PaRuGa2 intermetallic (space group P2_1/m, no. 11) by r2SCAN => ⟨q_Bader⟩(Pa) 1.44 e, ⟨q_Bader⟩(Ru) -1.01 e, ⟨q_Bader⟩(Ga) -0.21 e
LiFePt6 (space group Fm-3m) by r2SCAN => ⟨q_Bader⟩(Li) 0.87 e, ⟨q_Bader⟩(Fe) 1.03 e, ⟨q_Bader⟩(Pt) -0.32 e
rhodium aluminum germanide (RhAl4Ge) (space group I4_1/amd, no. 141) by r2SCAN => ⟨q_Bader⟩(Rh) -4.41 e, ⟨q_Bader⟩(Al) 1.74 e, ⟨q_Bader⟩(Ge) -2.53 e
gold gallium sulfide (AuGaS2) (space group Pc, no. 7) by r2SCAN => ⟨q_Bader⟩(Au) 0.18 e, ⟨q_Bader⟩(Ga) 1.29 e, ⟨q_Bader⟩(S) -0.74 e
Sc6As3P2Te (space group C2/m, no. 12) by r2SCAN => ⟨q_Bader⟩(Sc) 1.67 e, ⟨q_Bader⟩(As) -1.71 e, ⟨q_Bader⟩(P) -1.81 e, ⟨q_Bader⟩(Te) -1.27 e
magnesium tantalum molybdenum oxide (MgTaMoO6) (space group P4_2nm, no. 102) by r2SCAN+U => ⟨q_Bader⟩(Mg) 1.77 e, ⟨q_Bader⟩(Ta) 3.05 e, ⟨q_Bader⟩(Mo) 2.71 e, ⟨q_Bader⟩(O) -1.26 e
Mn2OF3 (space group C2/m, no. 12) by r2SCAN+U => ⟨q_Bader⟩(Mn) 1.79 e, ⟨q_Bader⟩(O) -1.17 e, ⟨q_Bader⟩(F) -0.80 e
titanium silver gallium carbide (Ti4AgGaC2) (space group P6_3/mmc, no. 194) by r2SCAN => ⟨q_Bader⟩(Ti) 1.50 e, ⟨q_Bader⟩(Ag) -0.86 e, ⟨q_Bader⟩(Ga) -0.95 e, ⟨q_Bader⟩(C) -2.09 e
indium tin sulfide (In4SnS4) (space group Pa-3, no. 205) by r2SCAN+rVV10 => ⟨q_Bader⟩(In) 0.98 e, ⟨q_Bader⟩(Sn) -0.08 e, ⟨q_Bader⟩(S) -0.96 e
Y3CoSn (space group P21/m) by r2SCAN => ⟨q_Bader⟩(Y) 1.36 e, ⟨q_Bader⟩(Co) -1.55 e, ⟨q_Bader⟩(Sn) -2.54 e
Sr2Pd2Zn3 intermetallic (space group C2/m, no. 12) by r2SCAN => ⟨q_Bader⟩(Sr) 1.31 e, ⟨q_Bader⟩(Pd) -1.07 e, ⟨q_Bader⟩(Zn) -0.16 e
thallium zinc ruthenium chloride (TlZnRuCl6) (space group P312, no. 149) by r2SCAN+rVV10 => ⟨q_Bader⟩(Tl) 0.80 e, ⟨q_Bader⟩(Zn) 1.21 e, ⟨q_Bader⟩(Ru) 1.22 e, ⟨q_Bader⟩(Cl) -0.54 e
NpPtGa5 intermetallic (space group P4/mmm, no. 123) by r2SCAN => ⟨q_Bader⟩(Np) 1.17 e, ⟨q_Bader⟩(Pt) -1.43 e, ⟨q_Bader⟩(Ga) 0.05 e
La5PdIn4 intermetallic (space group P4/mmm, no. 123) by r2SCAN => ⟨q_Bader⟩(La) 1.21 e, ⟨q_Bader⟩(Pd) -1.47 e, ⟨q_Bader⟩(In) -1.14 e
Ca2Au3Zn4Al (space group P-4m2) by r2SCAN => ⟨q_Bader⟩(Ca) 1.45 e, ⟨q_Bader⟩(Au) -1.26 e, ⟨q_Bader⟩(Zn) -0.01 e, ⟨q_Bader⟩(Al) 0.93 e
Ni14AlGe (space group P4/mmm) by r2SCAN => ⟨q_Bader⟩(Ni) -0.16 e, ⟨q_Bader⟩(Al) 2.04 e, ⟨q_Bader⟩(Ge) 0.19 e
CsUO3Br (space group P21/m) by r2SCAN+rVV10 => ⟨q_Bader⟩(Cs) 0.89 e, ⟨q_Bader⟩(U) 2.95 e, ⟨q_Bader⟩(O) -1.05 e, ⟨q_Bader⟩(Br) -0.68 e
calcium rhodium fluoride (Ca2RhF8) (space group C2/m, no. 12) by r2SCAN => ⟨q_Bader⟩(Ca) 1.71 e, ⟨q_Bader⟩(Rh) 2.05 e, ⟨q_Bader⟩(F) -0.68 e
Pd2Pt3Cu2 (space group C2/m) by r2SCAN => ⟨q_Bader⟩(Pd) -0.01 e, ⟨q_Bader⟩(Pt) -0.19 e, ⟨q_Bader⟩(Cu) 0.30 e
HfAu8 intermetallic (space group I4/mmm, no. 139) by r2SCAN => ⟨q_Bader⟩(Hf) 2.01 e, ⟨q_Bader⟩(Au) -0.25 e
tin selenide (space group R3m, no. 160) by r2SCAN+rVV10 => ⟨q_Bader⟩(Sn) 0.91 e, ⟨q_Bader⟩(Se) -0.91 e
LiH2At (space group Cmcm) by r2SCAN+rVV10 => ⟨q_Bader⟩(Li) 0.89 e, ⟨q_Bader⟩(H) -0.02 e, ⟨q_Bader⟩(At) -0.86 e
Hf2Ir intermetallic (space group I4/mcm, no. 140) by r2SCAN => ⟨q_Bader⟩(Hf) 1.23 e, ⟨q_Bader⟩(Ir) -2.47 e
CaLa2ScBi4 intermetallic (space group P2/m, no. 10) by r2SCAN+rVV10 => ⟨q_Bader⟩(Ca) 1.37 e, ⟨q_Bader⟩(La) 1.53 e, ⟨q_Bader⟩(Sc) 1.56 e, ⟨q_Bader⟩(Bi) -1.50 e